[r2SCAN with HSE06 band edges] perovskite strontium stannate (space group Pnma), Cl replacing O (Cl_O), site 4c at 0.49 0.25 0.57, in the growth that favours it most (remark: further charges may be stable): formation energy with Fermi level in mid gap = 1.60 eV
[r2SCAN+rVV10 with HSE06 band edges] anti-Ruddlesden-Popper Ca4Sb2O (space group I4/mmm), N on O's site, in the growth that favours it most: formation energy with Fermi level in mid gap = -0.25 eV
[r2SCAN+rVV10 with HSE06 band edges] rhombohedral bismuth(III) selenide (space group R3̄m), interstitial Se (Seᵢ), in the growth that favours it most: formation energy with Fermi level in mid gap = 1.41 eV
[r2SCAN with HSE06 band edges] CuSrSeF (space group P4/nmm), N replacing Se (N_Se), in the growth that favours it most: formation energy with Fermi level in mid gap = 3.72 eV
[r2SCAN+rVV10 with HSE06 band edges] Cd4TeSe3 (space group Pmm2), Te on Se's site, site 2g at 0 0.26 0.78, in the growth that favours it most: formation energy with Fermi level in mid gap = 0.01 eV
[r2SCAN+rVV10 with HSE06 band edges] wurtzite magnesium telluride, Sc replacing Mg (Sc_Mg), in the growth that favours it most: formation energy with Fermi level in mid gap = 0.62 eV
[r2SCAN+rVV10 with HSE06 band edges] W2SeS3 (space group Pm), interstitial Se, in the growth that favours it most (remark: further charges may be stable): formation energy with Fermi level in mid gap = 3.50 eV
[r2SCAN+rVV10 with HSE06 band edges] InMg₂AgTe₄ (space group I4̄2m), Ag on the Mg site (Ag_Mg), in the growth that favours it most (remark: further charges may be stable): formation energy with Fermi level in mid gap = 0.27 eV
[r2SCAN+rVV10 with HSE06 band edges] Mg4Se3S (space group Pmn21), Cr on Mg's site, site 2a at 0 0.15 0, in the growth that favours it most: formation energy with Fermi level in mid gap = 0.94 eV
[r2SCAN+rVV10 with HSE06 band edges] In₃AsP₂ (space group Cc), As vacancy (V_As), in the growth that favours it most (remark: further charges may be stable): formation energy with Fermi level in mid gap = 2.08 eV
[r2SCAN with HSE06 band edges] AlZnLa₃S₇ (space group P6₃), Li replacing Zn (Li_Zn), in the growth that favours it most (remark: further charges may be stable): formation energy with Fermi level in mid gap = -0.05 eV
[r2SCAN with HSE06 band edges] gallium vanadate (space group C2/m), vanadium vacancy (Vac_V), in the growth that favours it most: formation energy with Fermi level in mid gap = 5.77 eV
[r2SCAN with HSE06 band edges] Y₂MoO₁₂Se₃ (space group P1̄), F replacing O (F_O), site 2i at 0.08 0.6 0.38, in the growth that favours it most: formation energy with Fermi level in mid gap = 0.52 eV
[r2SCAN with HSE06 band edges] Ga₂InN₃ (space group Cmc2₁), N on the In site (N_In), in equilibrium with the phases into which the crystal would decompose: formation energy with Fermi level in mid gap = 6.46 eV
[r2SCAN+rVV10 with HSE06 band edges] orthorhombic silicon phosphide (space group Cmc2₁), C replacing P (C_P), site 4a at 0 0.11 0.35, in the growth that favours it most: formation energy with Fermi level in mid gap = 1.98 eV
[r2SCAN with HSE06 band edges] quartz-type BAsO4 (space group P3121), interstitial H, in the growth that favours it most: formation energy with Fermi level in mid gap = 1.27 eV
[r2SCAN with HSE06 band edges] CaB₂C₂ (space group I4/mcm), Be replacing B (Be_B), in the growth that favours it most (remark: further charges may be stable): formation energy with Fermi level in mid gap = 1.70 eV
[r2SCAN+rVV10 with HSE06 band edges] BaB₂Se₄ (space group Cc), Be replacing B (Be_B), site 4a at 0.08 0.48 0.91, in the growth that favours it most (remark: further charges may be stable): formation energy with Fermi level in mid gap = 0.16 eV
[r2SCAN+rVV10 with HSE06 band edges] alpha-tin(II) sulfide, O replacing S (O_S), in the growth that favours it most: formation energy with Fermi level in mid gap = 0.73 eV
[r2SCAN with HSE06 band edges] rhombohedral BaTiO3 (space group R3m), Dy on Ba's site, in the growth that favours it most (remark: further charges may be stable): formation energy with Fermi level in mid gap = -0.93 eV
[r2SCAN with HSE06 band edges] Ga₂Zn₃CdAg₂S₈ (space group P1), Sr replacing Ag (Sr_Ag), site 1a at 0.49 0.32 0.52, in the growth that favours it most: formation energy with Fermi level in mid gap = 1.33 eV
[r2SCAN+rVV10 with HSE06 band edges] Bi2Se2S (space group R3m), S vacancy, in the growth that favours it most (remark: further charges may be stable): formation energy with Fermi level in mid gap = 0.26 eV
[r2SCAN with HSE06 band edges] Cd2ZnO3 (space group Imm2), Li on Zn's site, in the growth that favours it most: formation energy with Fermi level in mid gap = 1.51 eV
[r2SCAN+rVV10 with HSE06 band edges] h-boron nitride, F at an interstitial site (Fᵢ), in the growth that favours it most (remark: further charges may be stable): formation energy with Fermi level in mid gap = 1.76 eV